{"formula": "NiW2B2", "sg": "Immm", "xc": "DFT-r2SCAN", "cell volume V (10 atoms) [Å³]": 102.3}
{"formula": "Ag2Rh", "sg": "I4/mmm", "xc": "DFT-PBEsol", "cell volume V [Å³]": 93.07, "number of atoms in the cell": 6}
{"formula": "CdBaPF", "sg": "P4/nmm", "xc": "optB88-vdW", "cell volume V (8 atoms) [Å³]": 185.2}
{"formula": "Re2CrN2", "sg": "Pbcm", "xc": "DFT-r2SCAN", "cell volume V (20 atoms) [Å³]": 210.0}
{"formula": "ZrSi2-type HfSi2", "xc": "SCAN", "cell volume V [Å³]": 191.4, "number of atoms in the cell": 12, "volume per atom [Å³]": 15.95}
{"formula": "Ir2MnMo", "sg": "P4/mmm", "xc": "DFT-r2SCAN", "cell volume V [Å³]": 56.40, "number of formula units Z": 1}
{"formula": "AsSO3F", "sg": "P2_1/m", "xc": "DFT-r2SCAN", "cell volume V (12 atoms) [Å³]": 190.8}
{"formula": "KCsSb2O4", "sg": "C2", "xc": "DFT-PBEsol", "cell volume V [Å³]": 354.5, "number of formula units Z": 2}
{"formula": "IrRu2", "sg": "C2/m", "xc": "DFT-PBE", "cell volume V [Å³]": 168.1, "number of formula units Z": 4, "volume per atom [Å³]": 14.00}
{"formula": "BiSmO2Br2", "sg": "P4mm", "xc": "DFT-r2SCAN", "cell volume V [Å³]": 127.3, "number of atoms in the cell": 6}
{"formula": "CaGeN2", "sg": "R-3m", "xc": "BLYP", "cell volume V (hexagonal axes) [Å³]": 226.2, "number of formula units Z": 3, "volume per atom [Å³]": 18.85}
{"formula": "InLu3C", "sg": "Pm-3m", "xc": "SCAN", "cell volume V (5 atoms) [Å³]": 106.1}
{"formula": "ZrHf3C4", "sg": "Pm-3m", "xc": "DFT-PBEsol", "cell volume V [Å³]": 98.76, "number of formula units Z": 1}
{"formula": "Cs2TlCl5", "sg": "I4mm", "xc": "DFT-PBEsol", "cell volume V [Å³]": 567.1, "number of atoms in the cell": 16}
{"formula": "Sn2Li2C3", "sg": "R3m", "xc": "DFT-PBEsol", "cell volume V (hexagonal axes) [Å³]": 291.2, "number of atoms in the cell": 21, "volume per atom [Å³]": 13.87}
{"formula": "Rh5Ta", "sg": "P-62m", "xc": "DFT-HSE06", "cell volume V (6 atoms) [Å³]": 84.35}
{"formula": "Ti2RbPCl6", "sg": "P4/mmm", "xc": "PET-OMat-S (machine-learned potential)", "cell volume V [Å³]": 249.7, "number of atoms in the cell": 10}
{"formula": "AlAu6Ag2", "sg": "Immm", "xc": "DFT-r2SCAN", "cell volume V (Z = 2) [Å³]": 308.5}
{"formula": "CrRbCl3", "sg": "I4/mcm", "xc": "r2SCAN+U+rVV10", "cell volume V (Z = 4) [Å³]": 495.8}
{"formula": "RhGaF6", "sg": "R-3", "xc": "r2SCAN0", "cell volume V (hexagonal axes) [Å³]": 276.2, "number of formula units Z": 3}
{"formula": "TlAgTh", "sg": "P6_3mc", "xc": "DFT-PBEsol", "cell volume V [Å³]": 148.6, "number of formula units Z": 2}
{"formula": "Bi4Pd3Th3", "sg": "I-43d", "xc": "DFT-PBE", "cell volume V (40 atoms) [Å³]": 1035, "volume per atom [Å³]": 25.88}
{"formula": "VNbO4", "sg": "I4_1md", "xc": "MACE-MPA-0 (machine-learned potential)", "cell volume V [Å³]": 279.5, "number of atoms in the cell": 24}
{"formula": "Sn2Bi2S5", "sg": "P-3m1", "xc": "r2SCAN+rVV10", "cell volume V (9 atoms) [Å³]": 227.9}